First-principles data

compound, symmetry, theory, result, experiment
In3ZrMg2, Cmmm, DFT-r2SCAN, energy above hull 7 meV/atom; cohesive energy 3.01 eV/atom; states at Fermi level 0.31 per eV per atom; unenhanced Sommerfeld coefficient 4.38 mJ/(mol K²); density 6.17 g/cm³, -
Cu2IrZr3, Cmmm, DFT-r2SCAN, energy above hull 67 meV/atom; cohesive energy 5.75 eV/atom; states at Fermi level 0.83 per eV per atom; unenhanced Sommerfeld coefficient 11.76 mJ/(mol K²); density 9.38 g/cm³; formation energy with spin-orbit coupling -0.414 eV/atom, -
Ga3Zr, I4/mmm, DFT-r2SCAN, energy above hull 12 meV/atom; cohesive energy 4.06 eV/atom; states at Fermi level 0.26 per eV per atom; unenhanced Sommerfeld coefficient 2.44 mJ/(mol K²); density 7.25 g/cm³, "Ga3Zr (tetragonal, I4/mmm): Sommerfeld coefficient 2.5 mJ/(mol K²)"
In2CuPd9, P4/mmm, DFT-r2SCAN, energy above hull 38 meV/atom; cohesive energy 4.13 eV/atom; states at Fermi level 0.79 per eV per atom; unenhanced Sommerfeld coefficient 22.3 mJ/(mol K²); density 11.26 g/cm³, -
ordered Sr0.25Ca0.75Ge0.25Si0.75, Pmm2, DFT-r2SCAN, energy above hull 19 meV/atom; cohesive energy 3.86 eV/atom; states at Fermi level 0.35 per eV per atom; unenhanced Sommerfeld coefficient 1.66 mJ/(mol K²); density 3.03 g/cm³, -
Rh4ZnGa3, R-3m, DFT-r2SCAN, energy above hull 0.0 meV/atom; cohesive energy 4.70 eV/atom; states at Fermi level 0.17 per eV per atom; unenhanced Sommerfeld coefficient 3.20 mJ/(mol K²); density 10.62 g/cm³, -
ordered Hf0.5Zr0.5AsTe, Imm2, DFT-r2SCAN, energy above hull 18 meV/atom; cohesive energy 4.68 eV/atom; states at Fermi level 0.12 per eV per atom; unenhanced Sommerfeld coefficient 0.87 mJ/(mol K²); density 7.85 g/cm³; formation energy with spin-orbit coupling -0.956 eV/atom, -
Ni2Mg3Ge2, Pbcm, DFT-r2SCAN, energy above hull 8 meV/atom; cohesive energy 3.52 eV/atom; states at Fermi level 0.28 per eV per atom; unenhanced Sommerfeld coefficient 4.55 mJ/(mol K²); density 4.94 g/cm³, -
Pu2CeBr6, C2/m, r2SCAN+rVV10, energy above hull 59 meV/atom; cohesive energy 4.12 eV/atom; states at Fermi level 0.64 per eV per atom; unenhanced Sommerfeld coefficient 13.50 mJ/(mol K²); density 6.33 g/cm³, -
AlAgMg2, Pmmm, DFT-r2SCAN, energy above hull 67 meV/atom; cohesive energy 2.54 eV/atom; states at Fermi level 0.31 per eV per atom; unenhanced Sommerfeld coefficient 2.96 mJ/(mol K²); density 4.12 g/cm³, -
Rh5VZr6, Immm, DFT-r2SCAN, energy above hull 55 meV/atom; cohesive energy 6.18 eV/atom; states at Fermi level 0.80 per eV per atom; unenhanced Sommerfeld coefficient 22.7 mJ/(mol K²); density 8.61 g/cm³, -
RhMo5Nb6, Immm, DFT-r2SCAN, energy above hull 0.0 meV/atom; cohesive energy 6.22 eV/atom; states at Fermi level 0.55 per eV per atom; unenhanced Sommerfeld coefficient 15.6 mJ/(mol K²); density 9.54 g/cm³, -
Y2NiGa3, P3m1, DFT-r2SCAN, energy above hull 44 meV/atom; cohesive energy 4.26 eV/atom; states at Fermi level 0.37 per eV per atom; unenhanced Sommerfeld coefficient 5.16 mJ/(mol K²); density 6.28 g/cm³, -
Fe3Nb, Fm-3m, DFT-r2SCAN, energy above hull 53 meV/atom; cohesive energy 5.08 eV/atom; states at Fermi level 0.64 per eV per atom; unenhanced Sommerfeld coefficient 6.04 mJ/(mol K²); density 8.27 g/cm³, -
GaPtHf, P-62c, DFT-r2SCAN, energy above hull 0.0 meV/atom; cohesive energy 6.00 eV/atom; states at Fermi level 0.34 per eV per atom; unenhanced Sommerfeld coefficient 2.43 mJ/(mol K²); density 14.26 g/cm³; formation energy with spin-orbit coupling -1.047 eV/atom, -
Cd2MgSc, Fm-3m, DFT-r2SCAN, energy above hull 0.0 meV/atom; cohesive energy 2.25 eV/atom; states at Fermi level 0.35 per eV per atom; unenhanced Sommerfeld coefficient 3.32 mJ/(mol K²); density 5.84 g/cm³, -